{"compound": "(001)-oriented PdNiSi2 surface", "space_group": "Pmc2_1, No. 26", "system": "outermost layer Si, subsurface NiPd", "method": "r2SCAN", "mean surface excess energy per unit area [J m-2]": 1.93, "directionally averaged mean tensile surface stress f [N/m]": 1.8}
{"compound": "ErNaCl4", "space_group": "P2/c, No. 13", "method": "r2SCAN+rVV10 shifted to the HSE06 gap", "remark": "4f levels left out", "optical absorption edge at 1 μm⁻¹ (direct transitions only) [eV]": 6.40, "calculated onset energy in excess of the band gap E_g [eV]": 0.15, "optical absorption edge at 10 μm⁻¹ (direct transitions only) [eV]": 6.67, "direct-transition absorption coefficient α(589 nm) [per μm]": 0.00, "ideal solar cell efficiency for a 0.5 μm thick absorber with direct absorption only [%]": 0.0}
{"compound": "AlGa2SbTe3", "space_group": "Cm, No. 8", "system": "on the lattice of Ga2AlAsTe3", "method": "r2SCAN", "mean NN distance [Å]": 2.571, "average nearest-neighbor distance at the 4-coordinate Sb site [Å]": 2.610}
{"compound": "YPt2Ge2", "space_group": "P4/nmm", "method": "r2SCAN", "Ge 4p orbital occupancy per atom": 2.9, "normalized first moment of the occupied Ge 4p projected density of states about E_F [eV]": -4.23}
{"compound": "BiAsSe3", "space_group": "R3m, No. 160", "method": "HSE06 + SOC", "ratio of a-axis electrical conductivity to relaxation time at 300 K without doping [×10¹⁸ per Ω m s]": 0.00019, "ratio of a-axis electrical conductivity to relaxation time at 600 K without doping [×10¹⁸ per Ω m s]": 0.058, "ratio of a-axis electrical conductivity to relaxation time at 900 K without doping [×10¹⁸ per Ω m s]": 0.52, "undoped conductivity σ along lattice vector c divided by scattering time τ at 300 K [×10¹⁸ per Ω m s]": 8.6e-05, "undoped conductivity σ along lattice vector c divided by scattering time τ at 600 K [×10¹⁸ per Ω m s]": 0.021, "undoped conductivity σ along lattice vector c divided by scattering time τ at 900 K [×10¹⁸ per Ω m s]": 0.18}
{"compound": "RuHfSr2O6", "space_group": "Fm-3m, No. 225", "method": "r2SCAN", "Hf 5d orbital occupancy per atom": 1.9, "normalized first moment of the occupied Hf 5d projected density of states about E_F [eV]": -5.27, "Ru 4d orbital occupancy per atom": 5.9, "normalized first moment of the occupied Ru 4d projected density of states about E_F [eV]": -4.29, "O 2p orbital occupancy per atom": 5.1, "normalized first moment of the occupied O 2p projected density of states about E_F [eV]": -4.45}
{"compound": "C2H8AuClN4S2", "space_group": "C2/c, No. 15", "method": "r2SCAN+rVV10", "conduction-band effective mass along c [mₑ]": 0.45, "m_e* (⊥ bc) [mₑ]": 16}
{"compound": "Ba4N2HCl", "space_group": "R-3m, No. 166", "method": "DSH", "calculated direct band gap [eV]": 2.867}
{"compound": "anti-CdI2-type ditantalum carbide", "system": "Pb_Ta defect, 1 in 18", "method": "HSE06", "density of electronic states g(E) within roughly 0.4 eV on either side of the Fermi level [states/eV per atom]": 0.214}
{"compound": "UCaBr6", "space_group": "C2/c, No. 15", "method": "r2SCAN+rVV10", "E_form [eV atom⁻¹]": -1.85}
{"compound": "Y3Te2Se", "space_group": "C2/m, No. 12", "method": "r2SCAN+rVV10", "plasma energy [eV]": 2.76, "square root of the mean-square Fermi velocity [×10⁵ m/s]": 4.55, "ρ·λ [×10⁻¹⁶ Ω m²]": 32.2, "minimum plasma energy ħω_p [eV]": 1.93, "maximum plasma energy ħω_p [eV]": 3.26, "best-axis ρλ [×10⁻¹⁶ Ω m²]": 24.2}
{"compound": "Ca4SiO2", "space_group": "P2/m, No. 10", "method": "r2SCAN", "remark": "the magnetic order is undecided", "largest atom-resolved magnetic moment [Bohr magnetons]": 0.06, "magnetization [T]": 0.02, "absolute value of the spin polarization at E_F [%]": 1}